Calculated properties

compound & space group & case & functional & electronic specific heat coefficient [mJ/(mol K²)] \\
\hline
Cr$_{3}$N$_{2}$ & R$\bar{3}$c, no. 167 & - & PBEsol+DMFT & 17.565 \\
Ta$_{3}$NbC$_{2}$N$_{2}$ & Pmm2, no. 25 & - & PBEsol+DMFT & 9.712 \\
La2Pd2PSbO2 & P4mm & - & PBEsol+DMFT & 6.664 \\
Co2NiAl & P4/mmm & -2% uniaxial strain along [110] & PBEsol+DMFT & 56.84 \\
Co3Pt3Cu & Cm & - & PBEsol+DMFT & 162.19 \\
ZrW$_{2}$MoC$_{4}$ & C2/m, no. 12 & - & PBEsol+DMFT & 8.216 \\
MgNi$_{2}$Te$_{3}$ & P6$_{3}$22, no. 182 & (0001) in-plane biaxial strain of -0.8% & PBEsol+DMFT & 11.838 \\
NiAg$_{2}$CuO$_{4}$ & P2/m, no. 10 & - & PBEsol+DMFT & 15.640 \\
TiIrCoGe & I$\bar{4}$m2, no. 119 & - & PBEsol+DMFT & 5.100 \\
Mo$_{6}$NiGa & Pm$\bar{3}$, no. 200 & - & PBEsol+DMFT & 17.544 \\
YFeIrSi2 & I-4m2 & (100) surface, 6.0 Å film & PBEsol+DMFT & 37.355 \\
Y$_{3}$Rh$_{2}$PdIn$_{3}$ & P$\bar{6}$2m, no. 189 & - & PBEsol+DMFT & 11.511 \\
CoSn2 & I4/mcm & - & PBEsol+DMFT & 4.968 \\
Co$_{2}$Pt$_{2}$Ni$_{3}$ & R$\bar{3}$m, no. 166 & -1.2% axial strain in the [1$\bar{1}$00] direction & PBEsol+DMFT & 137.48 \\
FeN4 & P-1 & -3% biaxial strain in the (001) plane, other dimensions held & PBEsol+DMFT & 4.350 \\
Nb$_{2}$Co & P$\bar{3}$m1, no. 164 & (0001) in-plane biaxial strain of -1% & PBEsol+DMFT & 19.947 \\
titanium phosphide (TiP) & I4$_{1}$md, no. 109 & - & PBEsol+DMFT & 6.620 \\
Ni$_{7}$Ag$_{2}$ & P$\bar{6}$2m, no. 189 & - & PBEsol+DMFT & 211.50 \\
1T-vanadium diselenide (VSe2) & - & (0001) in-plane biaxial strain of +1.6% & PBEsol+DMFT & 14.637 \\
Hf$_{3}$TiFe$_{2}$ & Amm2, no. 38 & - & PBEsol+DMFT & 25.806 \\
RhWO$_{5}$ & Pmma, no. 51 & - & PBEsol+DMFT & 6.706 \\
Ti4In & - & (010) film, about 8 Å thick ({001} on the underlying tetragonal axes), with Al for the outermost In & PBEsol+DMFT & 36.240 \\
NbAuAl & P-6m2 & - & PBEsol+DMFT & 5.397 \\
Ti$_{2}$MoNbC$_{4}$ & P4mm, no. 99 & - & PBEsol+DMFT & 7.856 \\
ScNb$_{3}$Zr$_{2}$ & P$\bar{6}$2m, no. 189 & in the ScHf$_{3}$Zr$_{2}$ lattice & PBEsol+DMFT & 25.254 \\
CrAg3S4 & P-43m & - & PBEsol+DMFT & 55.032 \\
MgScNi & - & (001)-oriented film, ~8 Å thick, indexed on the ordered crystal's axes, outermost Mg replaced by In & PBEsol+DMFT & 5.124 \\
CsFe$_{2}$Se$_{3}$ & Cmcm, no. 63 & (110) surface plane, d$_{slab}$ = 7.4 Å & PBEsol+DMFT & 22.224 \\
Ca$_{2}$Ni$_{2}$O$_{5}$ & P4/mmm, no. 123 & - & PBEsol+DMFT & 23.418 \\
paramontroseite vanadium dioxide (VO2) & - & +2% axial strain in the [001] direction & PBEsol+DMFT & 28.620 \\
TiCo$_{2}$Al$_{2}$ & R3m, no. 160 & -3% axial strain in the [0001] direction & PBEsol+DMFT & 23.625 \\
BaFePdP2 & F222 & - & PBEsol+DMFT & 34.790 \\